r2SCAN, against HSE06's band edges predicts that a Ne interstitial defect (Ne_{i}) in GeS2 (space group I-42d) has a defect's acceptor level, above the valence-band top of 3.20 eV and a defect's deepest level, from the nearer band edge of 0.50 eV.
r²SCAN predicts that LaRhIn (space group P-62m) has a quadrupole coupling size (In) of 71.0 MHz and a highest NQR line (In) of 11.8 MHz.
r²SCAN gives ZrTiB2 (space group P2_1/c) (same cell size and shape as TiVB2) a density of states within about 0.4 eV of the Fermi level of 0.470 states/eV per atom.
GGA-PBEsol predicts that TiNbO4 (space group I-4m2) (+1% uniaxial strain parallel to [001]) (remark: without LO-TO splitting) has a highest zone-center phonon frequency of 608 cm⁻¹.
r2SCAN+SOC gives C16H13NO3S (space group P-1) a valence spin splitting of 0.00 meV, a valence spin splitting coefficient α of 0.00 eV Å, a conduction spin splitting of 0.00 meV and a conduction spin splitting coefficient α of 0.00 eV Å.
r2SCAN with HSE06 band edges gives the RhGa–InGaP2(001) interface (remark: this method failed its lab check) an electron barrier of 0.76 eV and a hole barrier of 0.98 eV.
r2SCAN+rVV10 predicts that non-crystalline 51.7HfO2–14.9Al2O3–25.3ZrO2–8TiO2 (mol%) (remark: a learned potential made the glass; this method failed its lab check; its conductivities tend to be low) has a Allen-Feldman thermal conductivity (100 K) of 0.411 W/(m K), a Allen-Feldman thermal conductivity (150 K) of 0.594 W/(m K), a Allen-Feldman thermal conductivity (200 K) of 0.737 W/(m K), a Allen-Feldman thermal conductivity (250 K) of 0.843 W/(m K), a Allen-Feldman thermal conductivity (400 K) of 1.02 W/(m K) and a Allen-Feldman thermal conductivity (500 K) of 1.07 W/(m K).
HSE06+SOC predicts that the junction between In0.125Ga0.875N and GaN, coherently strained to (0001)-oriented GaN (remark: this method failed a lab check: barrier for holes) has a hole barrier from the first layer into the second of 0.137 eV.
BEEF-vdW predicts that Li substituting for In in Pd3In (space group Pm-3m) (1 in 8) has a density of states within about 0.4 eV of the Fermi level of 0.781 states/eV per atom.
r²SCAN gives TiNiPd2 (space group F222) a density of states within about 0.4 eV of the Fermi level of 0.702 states/eV per atom, a highest zone-centre vibration of the computed cell of 227.6 cm⁻¹ and an energy of mixing from TiPd3 and TiNi3 in the I4/mmm structure of 40.09 meV/atom.
HSE predicts that SrP (space group P-6m2) (remark: doubtful: it includes the strain energy of another functional's geometry) has a formation energy of -1.10 eV per atom.
r²SCAN gives Ac3MoN5 (space group I4/mcm) a calculated band gap of 0.96 eV.
r2SCAN+U predicts that Rb3VF6 (space group P-1) has a magnetisation of 0.13 T.
GGA-PBEsol gives the (210) surface of CaCu4In (space group F-43m) a surface energy of 1.38 J/m².
r²SCAN gives Mn3B4 (space group Immm) a states at the Fermi level per eV per atom of its element (Mn 3d) of 0.45 and a states at the Fermi level per eV per atom of its element (B 2p) of 0.093.
r²SCAN predicts that CaAuAl4 (space group Cmcm) has a volume of 19.2 Å³ per atom.
r2SCAN, against HSE06's band edges gives interstitial K in Bi14Mo5O36 (space group C2) a defect's donor level, below the conduction-band bottom of 0.83 eV and a defect's deepest level, from the nearer band edge of 0.83 eV.
r2SCAN+rVV10 predicts that non-crystalline 50.4Bi2O3–49.6ZrO2 (mol%) (remark: a learned potential made the glass) has a density of 7.586 g/cm³, a Young's modulus of 61.246 GPa, a mean coordination of the cations of 5.415, a mean bond length of 2.214 Å and a formation energy of -2.154 eV/atom.
Boltzmann equation in r2SCAN+rVV10 gives HgAsP (space group Pna2_1) (temperature: 300) a mean lattice thermal conductivity at 300 K by the Boltzmann equation in r2SCAN of 1.09 W/(m K), a lattice thermal conductivity in its worst direction at 300 K by the Boltzmann equation in r2SCAN of 0.85 W/(m K), a ratio of the best direction's lattice thermal conductivity to the worst's at 300 K by the Boltzmann equation in r2SCAN of 1.53, a mean width of the phonons, as a share of their frequency, at 300 K by the Boltzmann equation in r2SCAN of 2.29 % and a share of the lattice thermal conductivity that is tunnelling between modes at 300 K by the Boltzmann equation in r2SCAN of 5.93 %.
r²SCAN predicts that BaSr5Ag6 (space group Cmmm) has a volume of 30.3 Å³ per atom.
mBJ+SOC predicts that Mg2PbGeAs4 (space group I-4) has a mean electron effective mass of 0.11 electron masses.
GGA-PBEsol gives Co2HfGa (space group P4/mmm) (+1.5% biaxial strain parallel to (001)) a density of states within about 0.2 eV of the Fermi level of 0.916 states/eV per atom, a mean Fermi velocity of 2.381 10⁵ m/s and a mean in-plane stress, positive in tension of 2.200 GPa.
r2SCAN+SOC gives holes in Al2GeO5 (space group Cmcm) a Seebeck coefficient at 600 K (doping 1e+18 per cm³) of 824 μV/K, a Seebeck coefficient at 600 K (doping 1e+19 per cm³) of 626 μV/K, a Seebeck coefficient at 600 K (doping 1e+20 per cm³) of 429 μV/K and a Seebeck coefficient at 600 K (doping 1e+21 per cm³) of 241 μV/K.
r2SCAN+rVV10 gives Sc4Al3N7 (space group R-3m) a calculated band gap of 0.51 eV.